When the Sr–β-Ga2O3(001) interface is calculated with r2SCAN with HSE06 band edges (remark: this method failed its lab check), the electron injection barrier is 0.50 eV and the hole injection barrier is 3.69 eV.
We ran r2SCAN with HSE06 band edges on the RhSi–InAlP2(110) interface (remark: this method failed a lab check: a barrier's change between two contacts on one III–V crystal; this method failed a lab check: a barrier's change between two nitrides or other such compounds on Si or Ge) and found that its electron injection barrier is 1.14 eV and its hole injection barrier is 1.10 eV.
We ran r2SCAN with HSE06 band edges on the Ta2Si–Si(001) interface, with segregated Sb (remark: this method failed its lab check) and found that its electron injection barrier is 0.32 eV and its hole injection barrier is 0.79 eV.
We ran r2SCAN with hybrid band edges on amorphous Al2Be2O5 on 4H-SiC (remark: a learned potential made the glass; this method failed a lab check: barrier for electrons) and found that its barrier height for electrons going from 4H-SiC to Al2Be2O5 is 1.451 eV.
When CoSi2 on Si(001), with segregated Ga is calculated with r2SCAN with HSE06 band edges (remark: this method failed its lab check), the electron injection barrier is 0.63 eV and the hole injection barrier is 0.49 eV.
We ran r2SCAN+rVV10 with HSE06 band edges on orthorhombic Cu3Al(021) on a trigonal CaZn2As2(0001) substrate, coincidence cell 2 (remark: this method failed a lab check: a barrier's change between two metals on one substrate) and found that its electron injection barrier is 0.904 eV and its hole injection barrier is 0.310 eV.
We ran r2SCAN+rVV10 with HSE06 band edges on I41md NbP(103) on I-42d CuInS2(101) (remark: this method failed a lab check: a barrier's change between two metals on one substrate) and found that its electron injection barrier is 0.57 eV and its hole injection barrier is 0.62 eV.
When monolayer MoSSe (S side down) on Y(10-10) is calculated with r2SCAN+rVV10 with HSE06 band edges (remark: the sheet didn't stay whole; this method failed a lab check: a barrier's change between two contacts, against spectra), the electron injection barrier is 0.758 eV and the hole injection barrier is 1.19 eV.
When hexagonal Cr2AlC(0001) on a cubic ScPtSb(110) substrate is calculated with r2SCAN+rVV10 with HSE06 band edges (remark: this method failed a lab check: a barrier's change between two metals on one substrate), the electron injection barrier is 0.84 eV and the hole injection barrier is -0.07 eV.
We ran r2SCAN+rVV10 with HSE06 band edges on cubic Ag(100) on a cubic MgRh2O4(100) substrate (remark: this method failed a lab check: a barrier's change between two metals on one substrate) and found that its electron injection barrier is 1.81 eV and its hole injection barrier is 1.31 eV.
We ran r2SCAN+rVV10 with HSE06 band edges on Ir(111)/Na2O(110) (antifluorite structure) and found that its electron injection barrier is 1.18 eV.
We ran r2SCAN with HSE06 band edges on the ZrGe2–AlN(10-10) interface (remark: this method failed its lab check) and found that its electron injection barrier is 2.27 eV and its hole injection barrier is 3.34 eV.
When hexagonal Tl(0001) on a cubic TiCoSb(100) substrate is calculated with r2SCAN+rVV10 with HSE06 band edges (remark: this method failed a lab check: a barrier's change between two metals on one substrate), the electron injection barrier is 0.575 eV and the hole injection barrier is 0.825 eV.
When ML WSSe (Se side down)/Au(100) is calculated with r2SCAN+rVV10 with HSE06 band edges (remark: this method failed a lab check: a barrier's change between two contacts, against spectra), the electron injection barrier is 1.14 eV and the hole injection barrier is 0.79 eV.
We ran r2SCAN+rVV10 with HSE06 band edges on P-6m2 MoP(0001) on I-42d CdSnP2(110), fit 2 (remark: this method failed a lab check: a barrier's change between two metals on one substrate) and found that its electron injection barrier is 0.253 eV and its hole injection barrier is 0.946 eV.
When the Mo3Si–Si(110) interface, with segregated Be is calculated with r2SCAN with HSE06 band edges (remark: this method failed its lab check), the electron injection barrier is 0.50 eV and the hole injection barrier is 0.62 eV.